First-principles data

| formula | symmetry | method | result |
|---|---|---|---|
| tetragonal Ga3B4P7 | I-4m2 | MACE-MPA-0 (machine-learned potential) | unit cell volume 417.2 Å³; number of atoms in the cell 28 |
| NbS2Cl2 | C2/m | vdW-DF2 | unit cell volume 475.8 Å³; number of formula units Z 4 |